Simulation summary

| Compound | Space group | Case | Theory | Calculated band-gap energy [eV] |
|---|---|---|---|---|
| InAlMo2O8 | P-3m1 | - | PBEsol | 3.2 |
| NaGaTe3 | Pnma | - | r²SCAN+rVV10 | 0.9 |
| ZnCdMgO$_{3}$ | P2$_{1}$/m, no. 11 | - | r2SCAN | 1.7 |
| GaPbCsF$_{6}$ | P312, no. 149 | - | r2SCAN | 4.9 |
| wurtzite-derived Mg2SbN3 | Cmc21 | (110) surface, 5.1 Å film | PBEsol | 0.8 |
| IrZrBiO$_{6}$ | P$\bar{3}$1c, no. 163 | - | HSE06 | 0.8 |
| UCu$_{2}$Tl$_{2}$Se$_{4}$ | C2/m, no. 12 | - | HSE06 | 1.7 |
| AgCaAsO$_{4}$ | Cmcm, no. 63 | - | MN12-SX | 3.1 |
| Al$_{5}$Zr$_{3}$ | Pmmm, no. 47 | - | r2SCAN | 0.0 |
| CeLaRb$_{2}$Se$_{4}$ | P2/m, no. 10 | - | HSE06 | 3.0 |
| MgSHCl | P6$_{3}$mc, no. 186 | - | HSE06 | 4.8 |
| K3Bi3SnO8 | R-3m | - | HSE06 | 2.3 |